DFT results

Al5Fe2Zr (Cmme) by r²SCAN => ⟨q_Bader⟩(Zr) 0.80 e, ⟨q_Bader⟩(Fe) -1.56 e, ⟨q_Bader⟩(Al) 0.46 e
Ta2Zn2O7 (C2/c) by r²SCAN (remark: has imaginary modes) => phonon cut-off frequency ν_max 968 cm⁻¹, maximum longitudinal phonon frequency at the Gamma point 968 cm⁻¹
Mo3Te2Se7Br10 (P-1) by r2SCAN+rVV10 => energy above the convex hull 1 meV per atom, atomisation energy per atom 3.10 eV/atom, D_calc 4.61 g/cm3, E_form (SOC) -0.515 eV/atom
LaNi2Al5 (Immm) by r2SCAN+DMFT at 600 K with a fixed double counting, paramagnetic => band gap of the paramagnetic state from DMFT 0.0 eV, DMFT quasiparticle mass enhancement m*/mb 1.10, DMFT Sommerfeld coefficient per mole of formula units 6.3 mJ/(mol K²), largest unscreened (instantaneous) local moment along one axis within DMFT 0.91 Bohr magnetons, largest long-lived local moment along one axis in paramagnetic DMFT 0.00 Bohr magnetons
Mo2Tl2O7 (P-1) by r²SCAN => occupation n_2p per O atom 4.7, occupied O 2p band center relative to the valence band maximum -2.61 eV
BiPd14Mg (P4/mmm) by r²SCAN => 11 component of the elastic stiffness tensor in Voigt notation 236 GPa, 12 component of the elastic stiffness tensor in Voigt notation 104 GPa, 13 component of the elastic stiffness tensor in Voigt notation 153 GPa, 33 component of the elastic stiffness tensor in Voigt notation 186 GPa, 44 component of the elastic stiffness tensor in Voigt notation 68.4 GPa, 66 component of the elastic stiffness tensor in Voigt notation 21.4 GPa
In5KS7 (P21/m) by r²SCAN => modulus of rigidity (G) 24 GPa, Young's modulus of elasticity 60 GPa
ZrPbO3 (Amm2), (010) face, top layer O, then PbZrO, from the bulk band edges by r²SCAN => valence band maximum below the vacuum level 4.35 eV
Zn3Pd2Ni (P4/mmm) by r²SCAN => PDOS(EF) of nickel 3d orbitals per eV per atom of Ni 0.55, PDOS(EF) of palladium 4d orbitals per eV per atom of Pd 0.13, PDOS(EF) of zinc 3d orbitals per eV per atom of Zn 0.008
MnZn2O3 (Cc) by r²SCAN => magnetic transition temperature from mean-field theory (MFT) 325 K, Curie-Weiss temperature θCW -300 K, magnon band width 35 meV, maximum magnon velocity 14 km/s, slowest spin-wave velocity vsw 1.3 km/s
Nb4CoS8 (P63/mmc) by r²SCAN => PDOS(EF) of cobalt 3d orbitals per eV per atom of Co 0.28, PDOS(EF) of niobium 4d orbitals per eV per atom of Nb 0.69, PDOS(EF) of sulfur 3p orbitals per eV per atom of S 0.12
Zr2HfS3Te3 (P1), sheet, number of layers: 2 by LDA => N(E) within ~0.2 eV of EF 0.150 states/eV per atom